Computed values

LiNbO3 in Pna21 / r2SCAN meta-GGA / unit cell volume (20 atoms) 213.4 Å³
antigorite (Mg48Si34O85(OH)62) / DFT (PBEsol) (remark: it relaxed far from the starting structure) / unit cell volume (291 atoms) 2913 Å³